First-principles data

When LaMg6In6 in Immm is calculated with DFT-r2SCAN, the shear modulus is 27.0 GPa, the Young's modulus E is 68.1 GPa, the lateral contraction ratio ν is 0.26, the mass density is 5.16 g/cm^3, the incompressibility K is 46.7 GPa and the elastic anisotropy index Aᵁ is 0.36.
We ran DFT-r2SCAN on AlGaMo in P1, no. 1 and found that its shear modulus is 82.6 GPa, its Young's modulus E is 211 GPa, its lateral contraction ratio ν is 0.27, its mass density is 7.05 g/cm^3, its incompressibility K is 153 GPa and its elastic anisotropy index Aᵁ is 0.77.
We ran DFT-r2SCAN on CuGaRuZn in Pmmm, no. 47 and found that its shear modulus is 70.5 GPa, its Young's modulus E is 187 GPa, its lateral contraction ratio ν is 0.32, its mass density is 9.51 g/cm^3, its incompressibility K is 177 GPa and its elastic anisotropy index Aᵁ is 2.1.
We ran r²SCAN+rVV10 on ordered W₀.₈₇₅Mo₀.₁₂₅Se₂ in P6̄m2, no. 187 and found that its shear modulus is 38 GPa and its Young's modulus E is 91 GPa.
We ran DFT-r2SCAN on HfIn in P4/mmm, no. 123 and found that its shear modulus is 60.1 GPa, its Young's modulus E is 152 GPa, its lateral contraction ratio ν is 0.26, its mass density is 11.4 g/cm^3, its incompressibility K is 107 GPa and its elastic anisotropy index Aᵁ is 0.56.
We ran DFT-r2SCAN on Ti3Ge2 in P4/mbm and found that its shear modulus is 91.3 GPa, its Young's modulus E is 224 GPa, its lateral contraction ratio ν is 0.23, its mass density is 6.00 g/cm^3, its incompressibility K is 137 GPa and its elastic anisotropy index Aᵁ is 0.24.
We ran DFT-r2SCAN on LaCuAgZn3 in P-6m2 and found that its shear modulus is 38.1 GPa, its Young's modulus E is 99.8 GPa, its lateral contraction ratio ν is 0.31, its mass density is 7.76 g/cm^3, its incompressibility K is 87.7 GPa and its elastic anisotropy index Aᵁ is 0.04.
We ran DFT-r2SCAN on chalcopyrite AgInTe₂ and found that its shear modulus is 14 GPa and its Young's modulus E is 38 GPa.
When GeLaNRu₂ in Cmcm, no. 63 is calculated with DFT-r2SCAN, the shear modulus is 70.2 GPa, the Young's modulus E is 185 GPa, the lateral contraction ratio ν is 0.32, the mass density is 8.72 g/cm^3, the incompressibility K is 170 GPa and the elastic anisotropy index Aᵁ is 0.23.
When NRuV₂ in P6₃/mmc, no. 194 is calculated with DFT-r2SCAN, the shear modulus is 143 GPa, the Young's modulus E is 368 GPa, the lateral contraction ratio ν is 0.29, the mass density is 8.10 g/cm^3, the incompressibility K is 289 GPa and the elastic anisotropy index Aᵁ is 0.37.
We ran DFT-r2SCAN on CoNi₂Ta in P4/mmm, no. 123 and found that its shear modulus is 125 GPa, its Young's modulus E is 322 GPa, its lateral contraction ratio ν is 0.29, its mass density is 12.5 g/cm^3, its incompressibility K is 252 GPa and its elastic anisotropy index Aᵁ is 0.35.
When AlPSe in P21/m is calculated with r²SCAN+rVV10, the shear modulus is 12.4 GPa, the Young's modulus E is 31.3 GPa, the lateral contraction ratio ν is 0.26, the mass density is 3.03 g/cm^3, the incompressibility K is 16.8 GPa and the elastic anisotropy index Aᵁ is 14.
When Ge₂La₂NY₂ in I4/mmm, no. 139 is calculated with DFT-r2SCAN, the shear modulus is 48.4 GPa, the Young's modulus E is 121 GPa, the lateral contraction ratio ν is 0.25, the mass density is 5.86 g/cm^3, the incompressibility K is 79.0 GPa and the elastic anisotropy index Aᵁ is 0.57.
We ran r²SCAN+rVV10 on Bi₁₇Se₂ in R3̄m, no. 166 and found that its shear modulus is 12 GPa and its Young's modulus E is 33 GPa.
We ran DFT-PBEsol on NiSiSr₂ in R3m, no. 160 and found that its shear modulus is 10 GPa and its Young's modulus E is 27 GPa.
We ran DFT-r2SCAN on B₃FeRh₆ in Cm, no. 8 and found that its shear modulus is 66 GPa and its Young's modulus E is 182 GPa.
We ran DFT-r2SCAN on Co₄GaGeMn₂ in R3̄m, no. 166 and found that its shear modulus is 108 GPa and its Young's modulus E is 275 GPa.
We ran DFT-r2SCAN on HgCd2ZnSb4 in Pc and found that its shear modulus is 23 GPa and its Young's modulus E is 58 GPa.
We ran r²SCAN+rVV10 on C₄H₁₈Cl₆Hg₃N₂O₂S₂ in P1̄, no. 2 and found that its shear modulus is 9.6 GPa, its Young's modulus E is 25.5 GPa, its lateral contraction ratio ν is 0.33, its mass density is 3.63 g/cm^3, its incompressibility K is 23.7 GPa and its elastic anisotropy index Aᵁ is 1.2.
When C₃KN₃O₄ in C2/m, no. 12 is calculated with r²SCAN+rVV10, the shear modulus is 12 GPa and the Young's modulus E is 32 GPa.
When Hg2SnSe4 in I-4 is calculated with r²SCAN+rVV10, the shear modulus is 16 GPa and the Young's modulus E is 41 GPa.
We ran DFT-r2SCAN on Ba₂C₂F₃O₆Y in Pbcn, no. 60 and found that its shear modulus is 29.0 GPa, its Young's modulus E is 77.2 GPa, its lateral contraction ratio ν is 0.33, its mass density is 4.62 g/cm^3, its incompressibility K is 74.0 GPa and its elastic anisotropy index Aᵁ is 0.33.
We ran r²SCAN+rVV10 on AgAsBa in P6̄m2, no. 187 and found that its shear modulus is 31.7 GPa, its Young's modulus E is 79.3 GPa, its lateral contraction ratio ν is 0.25, its mass density is 6.46 g/cm^3, its incompressibility K is 52.1 GPa and its elastic anisotropy index Aᵁ is 0.34.
When TiAl2 in Cmmm is calculated with DFT-r2SCAN, the shear modulus is 90 GPa and the Young's modulus E is 215 GPa.
We ran DFT-r2SCAN on Y2Co2Al in Immm and found that its shear modulus is 36 GPa and its Young's modulus E is 94 GPa.
We ran DFT-r2SCAN on MoRu₂ in Cmcm, no. 63 and found that its shear modulus is 149 GPa and its Young's modulus E is 385 GPa.
We ran r²SCAN+U on Mn₃Na₄O₁₀Sb₂ in P1̄, no. 2 and found that its shear modulus is 55 GPa and its Young's modulus E is 140 GPa.
We ran DFT-r2SCAN on Sr2PtZrO6 in Fm-3m and found that its shear modulus is 91.3 GPa, its Young's modulus E is 234 GPa, its lateral contraction ratio ν is 0.28, its mass density is 7.03 g/cm^3, its incompressibility K is 181 GPa and its elastic anisotropy index Aᵁ is 0.78.
When Dy₃GaO₆ in Cmc2₁, no. 36 is calculated with DFT-r2SCAN, the shear modulus is 70.0 GPa, the Young's modulus E is 183 GPa, the lateral contraction ratio ν is 0.31, the mass density is 8.23 g/cm^3, the incompressibility K is 156 GPa and the elastic anisotropy index Aᵁ is 0.38.
We ran DFT-r2SCAN on Ni2Pd3Cu in C2/m and found that its shear modulus is 61 GPa and its Young's modulus E is 164 GPa.
We ran DFT-r2SCAN on CaNi3Al2 in P6/mmm and found that its shear modulus is 71.5 GPa, its Young's modulus E is 178 GPa, its lateral contraction ratio ν is 0.24, its mass density is 5.02 g/cm^3, its incompressibility K is 114 GPa and its elastic anisotropy index Aᵁ is 0.06.
When Mn3Pd4Ag in Pmmm is calculated with DFT-r2SCAN, the shear modulus is 61.7 GPa, the Young's modulus E is 161 GPa, the lateral contraction ratio ν is 0.31, the mass density is 9.60 g/cm^3, the incompressibility K is 140 GPa and the elastic anisotropy index Aᵁ is 1.2.